{"compound": "NbZr3O8", "space_group": "R-3m", "method": "SevenNet-0 (machine-learned potential)", "unit cell volume (hexagonal axes, Z = 3) [Å³]": 403.2}
{"compound": "In2ZrTiF10", "space_group": "Cm", "method": "DFT (PBEsol)", "unit cell volume [Å³]": 556.9, "number of atoms in the cell": 28, "volume per atom [Å³]": 19.89}